Calculated properties

| crystal | space group | theory | result |
|---|---|---|---|
| orthorhombic Y2CoIrGa | Imm2, #44 | r²SCAN | mean-field transition temperature T_MF 204 K; asymptotic Curie temperature 204 K; magnon bandwidth W 189 meV |
| monoclinic SrPdIO6 | C2, #5 | r²SCAN | mean-field transition temperature T_MF 18 K; asymptotic Curie temperature -15 K; magnon bandwidth W 10 meV; maximum spin-wave velocity 7.4 km s⁻¹ |
| hexagonal Hf6FeSn2 | P-62m, #189 | r²SCAN | mean-field transition temperature T_MF 364 K; asymptotic Curie temperature 364 K; magnon bandwidth W 342 meV |
| monoclinic IrPd2Pt6 | C2/m, #12 | r²SCAN | mean-field transition temperature T_MF 79 K; asymptotic Curie temperature 71 K |
| orthorhombic BaMoOF4 | Pbcm, #57 | r²SCAN+U | mean-field transition temperature T_MF 407 K; asymptotic Curie temperature 405 K |